{"formula": "NbW₅Mo₆", "sg": "Immm, orthorhombic", "xc": "r2SCAN", "resistivity–mean free path product along the worst axis [×10⁻¹⁶ Ω m²]": 10.5}
{"formula": "Pr₃Pt₃Bi₄", "sg": "I-43d, cubic", "case": "NSP calculation", "xc": "r2SCAN", "density [g/cm3]": 11.67, "total density of states (TDOS) at E_F [per eV per atom]": 0.677}
{"formula": "SrHf₄S₈", "sg": "C2/m, monoclinic", "xc": "r2SCAN+rVV10", "electric field gradient V_zz at Sr [×10²¹ V/m²]": -6.96, "quadrupole asymmetry parameter for strontium": 0.13, "size of the Sr NMR quadrupolar coupling C_Q [MHz]": 51.3, "highest-frequency Sr NQR line [MHz]": 8.54}
{"formula": "PtH₂I₆", "sg": "C2/c, monoclinic", "xc": "r2SCAN+rVV10", "electric field gradient V_zz at H [×10²¹ V/m²]": 1.30, "quadrupole asymmetry parameter for hydrogen": 0.01, "size of the H NMR quadrupolar coupling C_Q [MHz]": 0.090, "highest-frequency H NQR line [MHz]": 0.068}
{"formula": "CsCl-type thallium(I) iodide", "sg": "Pm-3m, cubic", "case": "holes", "xc": "r2SCAN + SOC", "remark": "The undoped crystal's own electrons and holes change the coefficient by 10 μV/K or more up to 10¹⁸ per cm³ at 900 K, and the second set's often at heavier doping and lower temperature too. Those values hang on the gap, and on giving electrons and holes the same relaxation time. r2SCAN usually makes a gap too narrow. HSE06 gives these bands a gap of 1.26 eV", "absolute Seebeck coefficient S(T = 900 K) at doping level N = 1e+18 cm⁻³ [μV/K]": 691, "absolute Seebeck coefficient S(T = 900 K) at doping level N = 1e+19 cm⁻³ [μV/K]": 618, "absolute Seebeck coefficient S(T = 900 K) at doping level N = 1e+20 cm⁻³ [μV/K]": 421, "absolute Seebeck coefficient S(T = 900 K) at doping level N = 1e+21 cm⁻³ [μV/K]": 223}
{"formula": "MgMn₃(P₂O₇)₂", "sg": "P2₁/c, monoclinic", "xc": "HSE06", "calculated smallest direct band-gap energy E_g,dir [eV]": 4.99}
{"formula": "SrCa₂Bi₂", "sg": "P-3m1, trigonal", "xc": "r2SCAN", "formation energy from the elements [eV atom⁻¹]": -1.10}
{"formula": "ordered Hg₀.₂₅Cd₀.₇₅Te", "sg": "P-43m, cubic", "case": "tellurium self-interstitial, growth conditions giving the lowest defect formation energy", "xc": "r2SCAN+rVV10 with HSE06 band edges", "midgap formation energy [eV]": 1.78}
{"formula": "Pd2HfGa", "sg": "Fm-3m", "xc": "PBEsol", "formation energy from the elements [eV atom⁻¹]": -0.75}
{"formula": "NiGaGe", "sg": "R-3m, rhombohedral", "xc": "r2SCAN", "size of the Ga NMR quadrupolar coupling C_Q [MHz]": 2.95, "highest-frequency Ga NQR line [MHz]": 1.47, "electric field gradient V_zz at Ge [×10²¹ V/m²]": 2.40, "quadrupole asymmetry parameter for germanium": 0.00, "size of the Ge NMR quadrupolar coupling C_Q [MHz]": 11.4, "highest-frequency Ge NQR line [MHz]": 1.89}
{"formula": "Ba3As4", "sg": "Fdd2", "case": "(100) surface, ending in As over As and 3 Ba", "xc": "r2SCAN+rVV10", "outward displacement of the outermost As atoms relative to the slab centre [Å]": -2.22}
{"formula": "CrIr2Rh", "sg": "I-4m2", "case": "neutral Ir vacancy (site 1 of 2), 32-atom cell", "xc": "LDA", "remark": "doubtful", "M_tot per cell [Bohr magnetons]": 7.789}
{"formula": "Ca₅P₈", "sg": "C2/m, monoclinic", "xc": "diffusion Monte Carlo on cohesion (with LDA's fixed nodes, against r2SCAN)", "DMC correction to the cohesive energy [eV atom⁻¹]": -0.20}
{"formula": "ScFeGeH", "sg": "P4/nmm, tetragonal", "xc": "r2SCAN", "saturation magnetic polarisation J_s [T]": 0.62, "spin polarization P at the Fermi energy [%]": 24}
{"formula": "Ni₀.₇₅Co₀.₂₅O", "sg": "Fm-3m, cubic", "case": "random substitutional alloy", "xc": "r2SCAN+U", "mean Ni–O NN distance [Å]": 2.10, "mean Co–O NN distance [Å]": 2.12}
{"formula": "Na2LiAlP2", "sg": "Cmce", "case": "holes", "xc": "HSE06 + SOC", "maximum power factor per unit relaxation time (PF/τ) at 300 K [×10¹⁰ W/(m K² s)]": 27, "maximum power factor per unit relaxation time (PF/τ) at 600 K [×10¹⁰ W/(m K² s)]": 51, "maximum power factor per unit relaxation time (PF/τ) at 900 K [×10¹⁰ W/(m K² s)]": 63}
{"formula": "Li₂NbI₆", "sg": "R-3, rhombohedral", "xc": "r2SCAN+rVV10", "electron effective mass [m_e]": 1.50}
{"formula": "Ge–Al₀.₁₈₇₅Ga₀.₈₁₂₅As₀.₇₅Sb₀.₂₅ heterointerface on GaAs(110)", "xc": "HSE06 + SOC", "valence band offset ΔE_v (positive if lower in Al₀.₁₈₇₅Ga₀.₈₁₂₅As₀.₇₅Sb₀.₂₅) [eV]": 0.296, "calculated band gap of Ge [eV]": 0.711, "calculated band gap of Al₀.₁₈₇₅Ga₀.₈₁₂₅As₀.₇₅Sb₀.₂₅ [eV]": 1.20}
{"formula": "AgCdAlTe₃", "sg": "Cm, monoclinic", "case": "+0.8% isotropic strain within the (001) plane", "xc": "HSE06", "remark": "doubtful", "hole effective mass (harmonic mean over directions) [m_e]": 0.295}
{"formula": "SrCaPt3Zn", "sg": "R3m", "case": "-1.5% uniaxial strain along [1-100]", "xc": "MACE-MPA-0 (machine-learned potential)", "remark": "without LO-TO splitting", "highest phonon wavenumber at q = 0 (without LO–TO splitting) [cm^-1]": 203}
{"formula": "ordered Ga₀.₅Al₀.₅Te", "sg": "I4/mcm, tetragonal", "xc": "LDA", "V/N [Å3/atom]": 25.7}
{"formula": "BaSi₄O₉", "sg": "C2, monoclinic", "xc": "r2SCAN+rVV10", "electron effective mass [m_e]": 0.70}
{"formula": "triple perovskite Sr₃NiTa₂O₉", "xc": "r2SCAN+U", "density of states effective mass for electrons [m_e]": 0.99, "effective conduction band density of states (300 K) [per cm³]": 2.5e+19, "splitting between the lowest CB and the next like-spin CB [eV]": 0.13, "hole mass [m_e]": 1.2, "effective hole mass for density of states calculations [m_e]": 4.1, "hole effective density of states (Nv) at 300 K [per cm³]": 2.1e+20}
{"formula": "HfZrTaSe₆", "sg": "P3m1, trigonal", "xc": "HSE06+D3(BJ)", "calculated energy band gap [eV]": 0.00}